Simulation summary

With LDA, we obtain for CZTSe (Cu2ZnSnSe4) (Fmm2, No. 42) a conventional cell volume of 708.8 Å³ and a number of atoms in the cell of 32. With r2SCAN, we obtain for F8 Ge1 Pb1 (R-3, No. 148) a conventional cell volume (hexagonal axes) of 1268 Å³, a number of atoms in the cell of 90 and a volume per atom of 14.09 Å³. With AM05, we obtain for CaMg2Sb2O8 (P-3) a conventional cell volume (13 atoms) of 212.5 Å³. With vdW-DF-cx, we obtain for Br1 Cl2 I3 Nb1 Tl1 (P1, No. 1) a conventional cell volume (8 atoms) of 284.7 Å³.